First-principles data

At the DFT (r2SCAN) level, a neutral Se vacancy defect (VSe) (next to 1 Sn and 2 Ti) in a sheet of TiSn2Pt2Se10 (30-atom cell) shows a vertical distance between the top and bottom atoms of 3.576 Å, a mean outward displacement of first-shell atoms from the defect site of 0.370 Å and a maximum host-atom displacement of 0.535 Å.